Calculated properties

| Compound | Space group | System | Theory | Remark | Result |
|---|---|---|---|---|---|
| ThRh | Cmcm | - | PBEsol with spin–orbit coupling | - | Drude plasma frequency in the a direction 5.2 eV; Drude plasma frequency along b 4.1 eV; c-axis plasma frequency 5.6 eV |
| LaAgSe2 | R-3m | - | r2SCAN+rVV10 shifted to the HSE06 gap | - | real part of the refractive index at 589 nm with the electric field perpendicular to c 3.11; refractive index along the c axis at 589 nm 2.88 |
| AlTi2V2N3 | P63/mmc | - | r²SCAN | - | magnetic moment 0.00 μB per atom |
| V2Tl | I4/mmm | with the lattice vectors of Nb2Tl | HISS | - | lowest zone-centre optic mode frequency (negative when imaginary) 75.95 cm^-1 |
| Zn3Mo2O9 | P21/m | - | r²SCAN | - | self-trapped electron level depth 1.78 eV; electron self-trapping energy 0.79 eV |
| In3Al3SiS8 | P222 | - | PBEsol | - | calculated density 3.41 g cm⁻³; energy relative to competing phases 14 meV atom⁻¹ |
| Ga7Te10 | R32 | - | r2SCAN+rVV10 | - | r.m.s. amplitude of thermal vibration of Ga along the c-axis at T = 298 K 0.114 Å; rms thermal displacement of Ga atoms normal to the c axis at 298 K 0.120 Å; r.m.s. amplitude of thermal vibration of Te along the c-axis at T = 298 K 0.128 Å; rms thermal displacement of Te atoms normal to the c axis at 298 K 0.120 Å |
| BYF | C2/m | hole carriers | HSE06 with spin–orbit coupling | The holes are so heavy that they may hop rather than move in bands, which the calculation assumes | thermopower S with 1e+18 carriers/cm³ at 900 K 866 μV/K; thermopower S with 1e+19 carriers/cm³ at 900 K 668 μV/K; thermopower S with 1e+20 carriers/cm³ at 900 K 470 μV/K; thermopower S with 1e+21 carriers/cm³ at 900 K 273 μV/K |
| Ca3AuSn2 | P4/mmm | - | r²SCAN | - | DOS near E_F (about ±0.2 eV) 0.438 states/eV per atom; ħω_p (directional average) 5.482 eV; Drude plasma frequency for light polarized in the basal plane 6.372 eV; free-carrier plasma energy in the c direction 2.996 eV; orientationally averaged ρλ figure of merit 15.08 10⁻¹⁶ Ω m²; ρλ perpendicular to the c-axis 11.62 10⁻¹⁶ Ω m² |
| Pt5AlSn | P4/mmm | - | r²SCAN | - | aluminum electric field gradient (V_zz) -0.53 ×10²¹ V/m²; asymmetry parameter η of the Al EFG tensor 0.00; absolute value of eQV_zz/h at the aluminum nucleus 1.87 MHz; highest NQR transition frequency for Al 0.562 MHz; tin electric field gradient (V_zz) -7.45 ×10²¹ V/m²; asymmetry parameter η of the Sn EFG tensor 0.00 |
| KAgZrTe3 | P21/m | - | r2SCAN+rVV10 | - | number of electrons in occupied 3p states per K atom 6.0; occupied K 3p band centre relative to the VBM -14.44 eV; number of electrons in occupied 4d states per Ag atom 9.9; occupied Ag 4d band centre relative to the VBM -4.70 eV; number of electrons in occupied 4d states per Zr atom 2.8; occupied Zr 4d band centre relative to the VBM -2.83 eV |
| TiSi(001) on a hexagonal CdS(11-20) substrate | - | - | r2SCAN+rVV10 | this method failed a lab check: work of separation | work of interfacial separation 1.14 J/m^2 |
| InGaBAlP4 | Pm | under uniaxial strain of -3.6% in the [001] direction | HSE06 | - | calculated minimum vertical band gap 1.262 eV; E_strained − E_unstrained 12.59 meV atom⁻¹; σ_uniaxial (tensile > 0) -5.700 GPa |
| Ba2SrWO6 (100) | I4/m | terminated by O over O and Ba2SrWO2, from the bulk band edges | r²SCAN | - | E_vac − E_VBM 5.85 eV |
| C7H14ClN10NdO6 | P-1 | - | r2SCAN+rVV10 | - | formation energy per atom -0.58 eV atom⁻¹ |
| stannite Cu2BeSnS4 (110) | - | - | r²SCAN | may be polar | surface energy 0.55 J/m^2 |